| Formula | Symmetry | Functional | Result |
|---|---|---|---|
| CdNa2Cl4 | Cmmm | SCAN+rVV10 | theoretical energy gap 4.5 eV |
| BiCsSe2 | R-3m | PBEsol | volume 33 A^3/atom |